DFT results

Task: estimate the hybrid DFT (HSE06) result for a randomly mixed alloy of Cd0.5Mg0.5GeAs2 [I-42d].
Answer: theoretical gap bowing 0.05 eV